Computed values

r2SCAN meta-GGA run on LaNiGa [#12] finished: cell volume V (Z = 4) = 245.2 Å³
r2SCAN meta-GGA run on HfZn₄ [#74] finished: unit cell volume (Z = 4) = 311.8 Å³
PET-OMat-S (machine-learned potential) run on TaNbO₄ [#65] finished: unit-cell volume = 146.0 Å³, number of atoms in the cell = 12, volume per atom = 12.17 Å³
r2SCAN+D4 run on C₆H₁₀O₃ [#145] finished: unit cell volume (57 atoms) = 480.0 Å³
WC run on Pb₅S₃Se₂ [#166] finished: conventional cell volume (hexagonal axes, 30 atoms) = 815.4 Å³
DFT (PBEsol) run on Pb₃Cd₂S₂Se₃ [#160] finished: unit cell volume (hexagonal axes, Z = 3) = 742.4 Å³
DFT (PBEsol) run on Bi2SnO5 [Cmc21] finished: unit cell volume (32 atoms) = 496.1 Å³
DFT (PBEsol) run on CsRbLi₄As₂ [#25] finished: cell volume V = 202.8 Å³, number of atoms in the cell = 8
r2SCAN+rVV10 run on CsAgCl2 [P4/mbm] finished: unit cell volume (Z = 2) = 257.0 Å³, volume per atom = 32.12 Å³
DFT (PBEsol) run on Ba₂TiSnS₆ [#225] finished: unit-cell volume = 929.1 Å³, number of formula units Z = 4
MACE-MPA-0 (machine-learned potential) run on Sr₂Au₂AsPO₈ [#38] finished: volume of the conventional unit cell = 428.0 Å³, number of formula units Z = 2
GAM run on Sc4P3Se [I4/mmm] finished: volume of the conventional unit cell (16 atoms) = 305.5 Å³
DFT (PBE) run on K2MnCrSe4 [I-4] finished: unit cell volume = 480.5 Å³, number of formula units Z = 2
DFT (PBEsol) run on Mg₂RuGa [#44] finished: volume of the unit cell = 126.7 Å³, number of atoms in the cell = 8, volume per atom = 15.84 Å³
r2SCAN meta-GGA run on BaCuAg [#51] finished: volume of the unit cell (6 atoms) = 163.6 Å³, volume per atom = 27.27 Å³
DFT (PBEsol) run on LaAuO [#166] finished: conventional cell volume (hexagonal axes) = 368.9 Å³, number of atoms in the cell = 18
r2SCAN meta-GGA run on delafossite AgTaN₂ finished: volume of the unit cell (hexagonal axes) = 161.3 Å³, number of formula units Z = 3
SevenNet-0+D3(BJ) (machine-learned potential) run on PbZrO₃ [#167] finished: unit cell volume (hexagonal axes) = 431.9 Å³, number of atoms in the cell = 30
rVV10 run on HfSnSe₄ [#2] (remark: doubtful: it relaxed to a cell whose proportions differ from the given one's by over 8%) finished: conventional cell volume (Z = 1) = 162.2 Å³
PET-OMAD-S (machine-learned potential) run on Ti₃Mo₃Si₄ [#38] finished: cell volume (20 atoms) = 286.4 Å³
r2SCAN+U run on Ni₆MnO₈ [#8] finished: volume of the conventional unit cell = 287.1 Å³, number of atoms in the cell = 30
r2SCAN+rVV10 run on SrSnBr₄ [#12] finished: unit cell volume = 422.0 Å³, number of atoms in the cell = 12
DFT (PBEsol) run on Pd₆Ga₂B [#225] finished: unit-cell volume (36 atoms) = 500.4 Å³, volume per atom = 13.90 Å³
r2SCAN meta-GGA run on CuSn₅ [#65] finished: volume of the conventional unit cell = 291.6 Å³, number of atoms in the cell = 12, volume per atom = 24.30 Å³
DFT (PBE) run on HfTlAlAs₂ [#115] finished: unit-cell volume = 139.4 Å³, number of formula units Z = 1
optB86b-vdW run on InSbSe [#166] finished: conventional cell volume (hexagonal axes) = 574.6 Å³, number of formula units Z = 6
optB88-vdW run on B2 ScIr [#221] finished: volume of the unit cell (2 atoms) = 33.46 Å³
r2SCAN meta-GGA run on LiPtIn₂ [#225] finished: volume of the unit cell = 280.8 Å³, number of atoms in the cell = 16
r2SCAN+U run on CoVO4 [I4/mmm] finished: unit cell volume (24 atoms) = 259.7 Å³
BEEF-vdW run on WCu3 [P4/mmm] finished: volume of the conventional unit cell (Z = 1) = 53.17 Å³
revPBE+D3 run on KYbW2O8 [C2/c] finished: unit-cell volume (48 atoms) = 637.0 Å³, volume per atom = 13.27 Å³
Hartree-Fock run on HgZn₇S₇Se [#156] finished: conventional cell volume = 366.5 Å³, number of formula units Z = 1